{"compound": "triclinic LiCmW2O8", "space_group": "P-1, no. 2", "method": "r2SCAN meta-GGA", "total magnetic moment [μB per formula unit]": 0.00}
{"compound": "triclinic KCmCl4", "space_group": "P-1, no. 2", "method": "r2SCAN+rVV10", "total magnetic moment [μB per formula unit]": 0.00}